Calculated properties

Crystal & Symmetry & System & Method & Result \\
\hline
Fe₄TeSe₃ & Amm2, No. 38 & temperature: 300 K & r2SCAN+rVV10 & median group velocity of heat-carrying phonons along the direction of highest thermal conductivity 1.4 km/s; median lifetime of heat-carrying phonons along the direction of highest thermal conductivity 18 ps \\
α-CdSO₄ & Pmn2₁, No. 31 & temperature: 300 K & r2SCAN & median heat-carrier speed 2.2 km/s \\
W₂ZnCuO₈ & P1, No. 1 & temperature: 600 K & r2SCAN & median group velocity of heat-carrying phonons along the direction of highest thermal conductivity 2.2 km/s; median lifetime of heat-carrying phonons along the direction of highest thermal conductivity 3.2 ps \\
CoGeTe₃ & R-3, No. 148 & temperature: 300 K & r2SCAN+rVV10 & median v_g of heat-carrying phonons along the direction of lowest κ 1.2 km/s; τ_median of heat carriers along the axis of smallest κ 100 ps \\
MnPO₄ & C2/c, No. 15 & temperature: 600 K & r2SCAN+U & median group velocity of heat-carrying phonons along the direction of highest thermal conductivity 3.5 km/s; median lifetime of heat-carrying phonons along the direction of highest thermal conductivity 4.0 ps \\
CaB₄O₆F₂ & P-1, No. 2 & temperature: 300 K & r2SCAN & median v_g of heat-carrying phonons along the direction of lowest κ 1.7 km/s \\
NbP2S8 & P-4n2 & at 300 K & r2SCAN & median group velocity of heat-carrying phonons along the direction of highest thermal conductivity 1.5 km/s; median lifetime of heat-carrying phonons along the direction of highest thermal conductivity 24 ps \\
MnCaTeO₆ & P312, No. 149 & temperature: 600 K & r2SCAN+U & median v_g of heat-carrying phonons along the direction of lowest κ 1.8 km/s; τ_median of heat carriers along the axis of smallest κ 6.0 ps \\
ZnCa₂P₂ & Cmc2₁, No. 36 & temperature: 300 K & r2SCAN & median v_g of heat-carrying phonons along the direction of lowest κ 2.5 km/s; τ_median of heat carriers along the axis of smallest κ 12 ps \\
SnMnO₄ & Cmmm, No. 65 & temperature: 300 K & r2SCAN+U & median group velocity of heat-carrying phonons along the direction of highest thermal conductivity 3.6 km/s; median lifetime of heat-carrying phonons along the direction of highest thermal conductivity 11 ps \\
GeSbS & Pnna, No. 52 & temperature: 600 K & r2SCAN+rVV10 & median group velocity of heat-carrying phonons along the direction of highest thermal conductivity 1.6 km/s; median lifetime of heat-carrying phonons along the direction of highest thermal conductivity 17 ps \\
GaBiO₃ & Pcca, No. 54 & temperature: 300 K & r2SCAN & median group velocity of heat-carrying phonons along the direction of highest thermal conductivity 1.7 km/s; median lifetime of heat-carrying phonons along the direction of highest thermal conductivity 7.2 ps \\
V(SO4)2 & C2/m & at 300 K & r2SCAN+U+rVV10 & median heat-carrier speed 3.0 km/s \\
Sn2TeAt2 & R-3m & at 300 K & r2SCAN+rVV10 & median v_g of heat-carrying phonons along the direction of lowest κ 0.68 km/s; τ_median of heat carriers along the axis of smallest κ 22 ps \\
SiSeS & P2₁/c, No. 14 & temperature: 600 K & r2SCAN+rVV10 & median v_g of heat-carrying phonons along the direction of lowest κ 1.2 km/s; τ_median of heat carriers along the axis of smallest κ 7.5 ps \\
BaAs₂O₆ & P-31m, No. 162 & temperature: 600 K & r2SCAN & median v_g of heat-carrying phonons along the direction of lowest κ 2.2 km/s; τ_median of heat carriers along the axis of smallest κ 7.6 ps \\